First-principles data

formula; symmetry; method; result
monoclinic Cd4TeSSe2; Cm, monoclinic; MACE-MPA-0+D3(BJ) (machine-learned potential); "cell volume V 471.2 Å³; number of formula units Z 2"
antifluorite K2O; Fm-3m; revTPSS; unit cell volume (12 atoms) 264.0 Å³
1T-HfSe2; P-3m1; optB88-vdW; unit cell volume (3 atoms) 77.17 Å³
orthorhombic RbNaMgBr2Cl2; Pmc2_1, orthorhombic; r²SCAN; "cell volume V 760.8 Å³; number of atoms in the cell 28; volume per atom 27.17 Å³"
orthorhombic Si2N3H; Cmc2_1, orthorhombic; r2SCAN+rVV10; "unit cell volume 237.8 Å³; number of atoms in the cell 24"
layered LiCoO2; R-3m; r2SCAN+U+rVV10; cell volume V (hexagonal axes, Z = 3) 94.56 Å³
trigonal LiIrS2; P-3m1, trigonal; PBEsol; unit cell volume (Z = 1) 62.25 Å³
hexagonal LaHg2; P6/mmm, hexagonal; r²SCAN; "unit cell volume (3 atoms) 79.56 Å³; volume per atom 26.52 Å³"
BaBe2ZnB2O6F2; P-3; PBEsol; "cell volume V 140.1 Å³; number of atoms in the cell 14"
monoclinic CrTiTe5; P2_1/m, monoclinic; r2SCAN+rVV10; unit-cell volume (Z = 2) 377.7 Å³
orthorhombic Ti4O3N2; Pmmm, orthorhombic; r²SCAN; unit-cell volume (18 atoms) 180.4 Å³
Pt2SeTe3; P-1; PBEsol; "cell volume 278.3 Å³; number of formula units Z 2"